r2SCAN+rVV10 gives Cs2RbHgH4F (I4/mcm) a unit cell volume of 790.6 Å³ and a number of formula units Z of 4.